We ran r2SCAN meta-GGA on CoMnO3 (space group R-3) and found that its total magnetic moment per formula unit is 0.00 μB.
When FeCo2PtNi4 (space group P-4m2) is calculated with LDA (VWN) (remark: another spin order may be lower), the total magnetic moment per formula unit is 8.71 μB.